Compound & Symmetry & Case & Method & Remark & Result \\
\hline
Cs4CdSc2Cl12 & R-3m, #166 & +1.12% shear deformation between [11-20] and [1-100] & PBEsol & doubtful & electron effective mass 1.87 m_0 \\
BiPtSe & P2_13, #198 & - & r2SCAN & - & EFG Vzz (Bi) 71.0 ×10²¹ V/m²; electric field gradient asymmetry η at the bismuth nucleus 0.00; magnitude of CQ(Bi) 724 MHz; highest NQR transition frequency for Bi 121 MHz; EFG Vzz (Se) -3.54 ×10²¹ V/m²; electric field gradient asymmetry η at the selenium nucleus 0.00 \\
Mg5(BO3)3F & Pnma, #62 & N-for-O substitution, Wyckoff 8d, x = 0.05, y = 0.55, z = 0.74 & r2SCAN with HSE06 band edges & - & N_unpaired (q = 0) 1; N_unpaired (q = -1) 0.00 \\
LaBiO3 & C2/c, #15 & - & r2SCAN & - & max. EO coefficient rij 0.00 pm/V; (n³r)_max 0.00 pm/V; maximum electro-optic figure of merit n³r/ε (ε along the field) 0.00 pm/V \\
FeTa4S8 & P6_3/mmc, #194 & - & r2SCAN & - & d ln M/d ln V 0.31; hydrostatic bulk modulus 72.6 GPa \\
trigonal PdTe2 (0001) on cubic Rb2TeCl6 (111) & - & - & r2SCAN+rVV10 & - & shortest distance across the interface 3.65 Å; interface dipole barrier 0.229 eV \\
NiPd2Se & Cmcm, #63 & double counting: fixed, bands: pbesol, kelvin: 600 & PBEsol+DMFT at 600 K with a fixed double counting & - & magnetic-ion PDOS normalized to the total DOS at the poorer DMFT gap edge (0 when the gap is absent or determined by a wide band) 0.00 % \\
Ag2HfF6 & P2_1/c, #14 & - & r2SCAN & - & mh* (∥ b) 5.8 m_0; hole effective mass mh* at 11° from [100] 34 m_0 \\
Ba2CuAsO & P21/m & - & r2SCAN+rVV10 & - & 11 component of the elastic stiffness tensor in Voigt notation 85.0 GPa; 12 component of the elastic stiffness tensor in Voigt notation 33.3 GPa; 13 component of the elastic stiffness tensor in Voigt notation 38.0 GPa; 22 component of the elastic stiffness tensor in Voigt notation 126 GPa; 23 component of the elastic stiffness tensor in Voigt notation 36.6 GPa; 33 component of the elastic stiffness tensor in Voigt notation 89.3 GPa \\
ordered AlSb0.5P0.5 & R3m, #160 & - & HSE06 & - & computed direct band gap 1.11 eV \\
ordered Zn0.25Mg0.75 & P-6m2, #187 & - & HSE06 & - & lowest q = 0 optical phonon frequency ν_opt (minus sign if imaginary) 82.51 1/cm \\
Zr4CoNi & I422, #97 & - & HLE17 & - & D(E) averaged from about 0.4 eV below to about 0.4 eV above EF 1.242 states/eV per atom \\